Computed values

| formula | symmetry | functional | remark | result |
|---|---|---|---|---|
| InGaAl2Sb4 | P-4m2 | PET-MAD-S 1.6 (machine-learned potential) | - | volume of the unit cell 245.4 Å³; number of formula units Z 1; volume per atom 30.68 Å³ |
| K4TiWP4 | I222 | r2SCAN+rVV10 | - | volume of the unit cell 567.2 Å³; number of formula units Z 2 |
| TaAsP | Cm, #8 | HISS | - | volume of the unit cell 199.3 Å³; number of atoms in the cell 12; volume per atom 16.61 Å³ |
| WMoSi4 | P4/mmm, #123 | DFT (PBEsol) | - | volume of the unit cell 80.17 Å³; number of formula units Z 1 |
| La2Co2SnSi | P4mm, #99 | DFT (PBEsol) | doubtful: it relaxed to a cell whose proportions differ from the given one's by over 8% | volume of the unit cell 125.5 Å³; number of formula units Z 1; volume per atom 20.91 Å³ |
| YPd5Al2 | I4/mmm, #139 | r2SCAN+rVV10 | - | volume of the unit cell (Z = 2) 248.3 Å³; volume per atom 15.52 Å³ |
| NaH | Fm-3m | DFT (PBEsol) | - | volume of the unit cell (8 atoms) 110.0 Å³ |
| SnSe2 | P-4m2 | PET-OMat-S+D3(BJ) (machine-learned potential) | - | volume of the unit cell 88.33 Å³; number of formula units Z 1; volume per atom 29.44 Å³ |
| Li2Ga2GeS6 | Fdd2 | r2SCAN meta-GGA | - | volume of the unit cell 1921 Å³; number of atoms in the cell 88 |
| titanium dodecaberyllide | I4/mmm, #139 | HSE06+D3 | - | volume of the unit cell 207.7 Å³; number of atoms in the cell 26 |
| Al2Ge2O7 | P21/c, #14 | rigid-ion Morse (force field) | - | volume of the unit cell 247.6 Å³; number of formula units Z 2 |
| HfW2C2 | C2/m, #12 | HISS | - | volume of the unit cell 121.1 Å³; number of atoms in the cell 10 |